Calculated properties

Crystal & Symmetry & Case & Method & Density of electronic states g(E) within roughly 0.2 eV on either side of the Fermi level [states/eV per atom] \\
\hline
Al3C4Mo & No. 166 & on the lattice of Ti3MoC4 & HSE03 & 0.315 \\